When diamond(111) with a ScNi2Ga overlayer is calculated with r2SCAN with HSE06 band edges (remark: this method failed its lab check), the n-type Schottky barrier is 4.03 eV and the p-type Schottky barrier is 1.26 eV.

We ran r2SCAN+rVV10 with HSE06 band edges on Im-3m Nb(110)/I-42d SiO2(100) (remark: this method failed a lab check: a barrier's change between two metals on one substrate) and found that its n-type Schottky barrier is 2.70 eV and its p-type Schottky barrier is 5.13 eV.

We ran r2SCAN with HSE06 band edges on AlN(000-1) with an YC2 overlayer (remark: this method failed its lab check) and found that its n-type Schottky barrier is 2.70 eV and its p-type Schottky barrier is 2.91 eV.

When I4/mmm La2BiO2(103)/P-4m2 HgCdTe2(100) [zincblende (110)] is calculated with r2SCAN+rVV10 with HSE06 band edges (remark: this method failed a lab check: a barrier's change between two metals on one substrate), the n-type Schottky barrier is 0.231 eV and the p-type Schottky barrier is 0.201 eV.

When CdTe(110) with a PdSn overlayer is calculated with r2SCAN with HSE06 band edges (remark: this method failed its lab check), the n-type Schottky barrier is 0.42 eV and the p-type Schottky barrier is 0.83 eV.

We ran r2SCAN+rVV10 with HSE06 band edges on Fm-3m Cu(111)/I4_1/amd TaBO4(110) (remark: this method failed a lab check: a barrier's change between two metals on one substrate) and found that its n-type Schottky barrier is 1.10 eV and its p-type Schottky barrier is 4.19 eV.

We ran r2SCAN+rVV10 with HSE06 band edges on P-3m1 Ti2O(0001)/P6_3mc AlN(10-10) (remark: this method failed a lab check: a barrier's change between two metals on one substrate) and found that its n-type Schottky barrier is 2.33 eV and its p-type Schottky barrier is 3.31 eV.

When an InGaAs2 channel with an a-Si0.7Y0.3O1.85 dielectric is calculated with r2SCAN with hybrid band edges (remark: a learned potential made the glass; this method failed its lab check), the barrier height for electrons going from the semiconductor to the insulator is 3.739 eV and the barrier height for holes going from the semiconductor to the insulator is 3.553 eV.